Q: What does r²SCAN+rVV10 give for HfNb2Te6 (hafnium niobium telluride) (space group C2/m, No. 12)?
A: The ΔE_hull is 67 meV per atom, the cohesion energy is 4.54 eV atom⁻¹, the Fermi-level density of states is 0.26 per eV per atom, the unrenormalized Sommerfeld coefficient γ_0 is 5.49 mJ/(mol K²), the D_calc is 7.45 g/cc and the formation energy with SOC is -0.622 eV atom⁻¹.

Task: estimate the r²SCAN result for the Sr-Ni-Ga compound Sr2NiGa7 (space group P-4m2, No. 115).
Answer: ΔE_hull 68 meV per atom, cohesion energy 3.26 eV atom⁻¹, Fermi-level density of states 0.36 per eV per atom, unrenormalized Sommerfeld coefficient γ_0 8.5 mJ/(mol K²) and D_calc 6.02 g/cc

Task: estimate the r²SCAN+rVV10 result for BiLa6Sb3Te2 (space group C2/m, No. 12).
Answer: ΔE_hull 2 meV per atom, cohesion energy 5.07 eV atom⁻¹, Fermi-level density of states 0.38 per eV per atom, unrenormalized Sommerfeld coefficient γ_0 10.8 mJ/(mol K²), D_calc 6.63 g/cc and formation energy with SOC -1.628 eV atom⁻¹

Task: estimate the r²SCAN result for Hf2Al (space group P63/mmc).
Answer: ΔE_hull 37 meV per atom, cohesion energy 5.75 eV atom⁻¹, Fermi-level density of states 0.77 per eV per atom, unrenormalized Sommerfeld coefficient γ_0 5.43 mJ/(mol K²), D_calc 10.77 g/cc and formation energy with SOC -0.310 eV atom⁻¹
In the lab, Hf2Al (I4/mcm) shows a density of 10.283 g/cm³ (X-ray).

Q: What does r²SCAN give for the Mg-Pd-Cu compound MgPd2Cu (space group Fm-3m, No. 225)?
A: The ΔE_hull is 0.0 meV per atom, the cohesion energy is 3.93 eV atom⁻¹, the Fermi-level density of states is 0.17 per eV per atom, the unrenormalized Sommerfeld coefficient γ_0 is 1.60 mJ/(mol K²) and the D_calc is 8.78 g/cc.

Q: What does r²SCAN give for the Ti-Pd-Ag compound TiPd5Ag2 (space group I4/mmm, No. 139)?
A: The ΔE_hull is 7 meV per atom, the cohesion energy is 4.24 eV atom⁻¹, the Fermi-level density of states is 0.39 per eV per atom, the unrenormalized Sommerfeld coefficient γ_0 is 7.36 mJ/(mol K²) and the D_calc is 10.71 g/cc.

Q: What does r²SCAN give for FeCo2AlC (iron cobalt aluminum carbide) (space group P4/mmm, No. 123)?
A: The ΔE_hull is 256 meV per atom, the cohesion energy is 5.12 eV atom⁻¹, the Fermi-level density of states is 0.32 per eV per atom, the unrenormalized Sommerfeld coefficient γ_0 is 3.80 mJ/(mol K²) and the D_calc is 6.82 g/cc.

Task: estimate the r²SCAN result for AlGaCu4TiSc (space group P4/mmm, No. 123).
Answer: ΔE_hull 7 meV per atom, cohesion energy 4.21 eV atom⁻¹, Fermi-level density of states 0.25 per eV per atom, unrenormalized Sommerfeld coefficient γ_0 4.72 mJ/(mol K²) and D_calc 6.63 g/cc

Task: estimate the r²SCAN result for AuZr4GeC2 (space group P-6m2, No. 187).
Answer: ΔE_hull 77 meV per atom, cohesion energy 6.50 eV atom⁻¹, Fermi-level density of states 0.46 per eV per atom, unrenormalized Sommerfeld coefficient γ_0 8.72 mJ/(mol K²), D_calc 8.14 g/cc and formation energy with SOC -0.844 eV atom⁻¹

Q: What does r²SCAN give for V5B2P (space group I4/mcm)?
A: The ΔE_hull is 0.0 meV per atom, the cohesion energy is 5.82 eV atom⁻¹, the Fermi-level density of states is 0.26 per eV per atom, the unrenormalized Sommerfeld coefficient γ_0 is 4.88 mJ/(mol K²) and the D_calc is 5.94 g/cc.

Task: estimate the r²SCAN+rVV10 result for Ag2AuS2 (space group I4/mmm).
Answer: ΔE_hull 35 meV per atom, cohesion energy 3.34 eV atom⁻¹, Fermi-level density of states 0.20 per eV per atom, unrenormalized Sommerfeld coefficient γ_0 2.40 mJ/(mol K²), D_calc 7.85 g/cc and formation energy with SOC -0.072 eV atom⁻¹

Q: What does r²SCAN give for the Ru-Rh-Pt compound Ru2Rh2Pt (space group P-3m1, No. 164)?
A: The ΔE_hull is 0.0 meV per atom, the cohesion energy is 5.86 eV atom⁻¹, the Fermi-level density of states is 0.95 per eV per atom, the unrenormalized Sommerfeld coefficient γ_0 is 11.25 mJ/(mol K²), the D_calc is 14.34 g/cc and the formation energy with SOC is -0.031 eV atom⁻¹.

Q: What does r²SCAN give for Cu3Au-type Pt3Cr?
A: The ΔE_hull is 0.0 meV per atom, the cohesion energy is 5.47 eV atom⁻¹, the Fermi-level density of states is 1.24 per eV per atom, the unrenormalized Sommerfeld coefficient γ_0 is 11.72 mJ/(mol K²), the D_calc is 17.85 g/cc and the formation energy with SOC is -0.320 eV atom⁻¹.

Q: What does r²SCAN give for Mg2Pt3Si2 (magnesium platinum silicide) (space group R3m, No. 160)?
A: The ΔE_hull is 165 meV per atom, the cohesion energy is 4.93 eV atom⁻¹, the Fermi-level density of states is 0.51 per eV per atom, the unrenormalized Sommerfeld coefficient γ_0 is 8.40 mJ/(mol K²), the D_calc is 10.44 g/cc and the formation energy with SOC is -0.649 eV atom⁻¹.

Q: What does r²SCAN give for cubic strontium disilicide (SrSi2)?
A: The ΔE_hull is 0.0 meV per atom, the cohesion energy is 4.13 eV atom⁻¹, the Fermi-level density of states is 0.11 per eV per atom, the unrenormalized Sommerfeld coefficient γ_0 is 0.75 mJ/(mol K²) and the D_calc is 3.41 g/cc.
When it is measured, the density is 3.35 g/cm³ (cubic).

Task: estimate the r²SCAN result for the Y-Fe-Pt compound Y2FePt9 (space group P4/mmm, No. 123).
Answer: ΔE_hull 17 meV per atom, cohesion energy 6.12 eV atom⁻¹, Fermi-level density of states 0.61 per eV per atom, unrenormalized Sommerfeld coefficient γ_0 17.4 mJ/(mol K²), D_calc 16.81 g/cc and formation energy with SOC -0.750 eV atom⁻¹